DFT results

* tetragonal ordered InP₀.₅As₀.₅ in #115: PBEsol conventional cell volume 107.1 Å³, number of atoms in the cell 4
* Ni3GaN in Pm-3m: PET-OMat-S (machine-learned potential) conventional cell volume (Z = 1) 53.80 Å³, volume per atom 10.76 Å³
* monoclinic TaNbP₂ in #8: PBEsol conventional cell volume 497.7 Å³, number of formula units Z 8, volume per atom 15.55 Å³
* rhombohedral KInBr₃ in #146: PET-OMAD-S+D3(BJ) (machine-learned potential) conventional cell volume (hexagonal axes, 30 atoms) 995.7 Å³
* trigonal SrThI₆ in #163: r2SCAN+rVV10 conventional cell volume (Z = 2) 752.3 Å³, volume per atom 47.02 Å³
* Ta5Mo in P4/mmm: r²SCAN conventional cell volume (6 atoms) 105.5 Å³, volume per atom 17.58 Å³
* monoclinic In₃As₂Sb in #8: PET-OMat-S (machine-learned potential) conventional cell volume (Z = 2) 382.1 Å³
* orthorhombic LaPt₂Al in #62: r²SCAN conventional cell volume (16 atoms) 332.6 Å³, volume per atom 20.79 Å³
* tetragonal AgH₂N in #82: PBEsol+SOC conventional cell volume (Z = 8) 352.5 Å³
* rhombohedral Cd₂Hg₂SeTe₃ in #160: Stillinger-Weber (force field) conventional cell volume (hexagonal axes) 776.2 Å³, number of formula units Z 3
* Ba5Au2O8 in I4/mmm: PBEsol conventional cell volume 516.6 Å³, number of atoms in the cell 30
* tetragonal SmTh₂SnC in #123: r²SCAN conventional cell volume 129.8 Å³, number of atoms in the cell 5